With r2SCAN+rVV10, we obtain for tetragonal RbLi4Ti16Ga14Al4 (No. 123) a net magnetic moment of 0.00 μB/formula unit.
Calculations on intermetallic FePt<sub>4</sub>AgGa<sub>2</sub> (P4/mmm) with PBEsol (remark: not the ground state) yield a net magnetic moment of 3.53 μB/formula unit.
With PBEsol, we obtain for potassium niobium oxide (K<sub>3</sub>Nb<sub>5</sub>O<sub>10</sub>) (Amm2) a net magnetic moment of 0.00 μB/formula unit.
Calculations on cesium cerium cadmium selenide (CsCeCdSe<sub>3</sub>) (Cmcm) with HSE06 (remark: in its own antiferromagnetic order) yield a net magnetic moment of 0.00 μB/formula unit.
Calculations on intermetallic Fe<sub>2</sub>PtCo<sub>4</sub>Ni<sub>2</sub> (C2/m) with BEEF-vdW (remark: another spin order may be lower) yield a net magnetic moment of 13.55 μB/formula unit.
Calculations on copper niobium nitride (CuNbN<sub>2</sub>) (R-3m) with r²SCAN yield a net magnetic moment of 0.00 μB/formula unit.
Calculations on Ti13N16 (I-43m) with r²SCAN yield a net magnetic moment of 0.00 μB/formula unit.
With r²SCAN, we obtain for cesium zirconium chloride (CsZrCl<sub>3</sub>) (P-6m2) a net magnetic moment of 0.00 μB/formula unit.
With r2SCAN+U, we obtain for iron thorium ruthenium oxide (FeThRuO<sub>6</sub>) (P2<sub>1</sub>/m) a net magnetic moment of 0.00 μB/formula unit.
Calculations on BiSb<sub>3</sub>Se<sub>6</sub> (P2<sub>1</sub>/m) with r²SCAN yield a net magnetic moment of 0.00 μB/formula unit.
With r2SCAN+rVV10, we obtain for cobalt chloride (CoCl<sub>2</sub>) (I4<sub>1</sub>/amd) a net magnetic moment of 3.0 μB/formula unit.
With r²SCAN, we obtain for iron platinum nitride (Fe<sub>3</sub>PtN) (Pm-3m) a net magnetic moment of 8.73 μB/formula unit.
With TASK, we obtain for NiTeO<sub>4</sub> (Imma) (remark: not the ground state) a net magnetic moment of 2.00 μB/formula unit.
Calculations on Sc<sub>8</sub>RuPd<sub>5</sub>CuAu (P4/nmm) with r²SCAN yield a net magnetic moment of 0.6 μB/formula unit.
With HSE06, we obtain for Ru2Co3Ni2 (Cm) (remark: another spin order may be lower) a net magnetic moment of 10.66 μB/formula unit.
With r2SCANh, we obtain for FeAl2O4 (Fd-3m) (remark: in its own antiferromagnetic order) a net magnetic moment of 0.00 μB/formula unit.
With r2SCAN+rVV10, we obtain for Ho2Cu4As5 (I4/mmm) (remark: 4f moments left out) a net magnetic moment of 0.00 μB/formula unit.
With r2SCAN+U+rVV10, we obtain for thallium iron chloride (TlFeCl<sub>5</sub>) (P-1) a net magnetic moment of 0.00 μB/formula unit.
Calculations on Co2MnO4 (Fd-3m) with r²SCAN yield a net magnetic moment of 0.00 μB/formula unit.
Calculations on lithium manganese oxide (LiMn<sub>4</sub>O<sub>8</sub>) (Cm) with r2SCAN+U+rVV10 yield a net magnetic moment of 0.00 μB/formula unit.
Calculations on CaGeO<sub>3</sub> (C2/c) with r²SCAN yield a net magnetic moment of 0.00 μB/formula unit.
With r²SCAN, we obtain for Zr2Ti2N3 (R-3m) a net magnetic moment of 0.00 μB/formula unit.
Calculations on intermetallic FeGa<sub>2</sub>Al<sub>6</sub> (I4/mmm) with r²SCAN yield a net magnetic moment of 0.00 μB/formula unit.
With r²SCAN, we obtain for monoclinic Li<sub>2</sub>TiO<sub>3</sub> a net magnetic moment of 0.00 μB/formula unit.